Calculated properties

ThTeF₂ (Pmmn)
functional: HSE06
calculated bandgap: 2.07 eV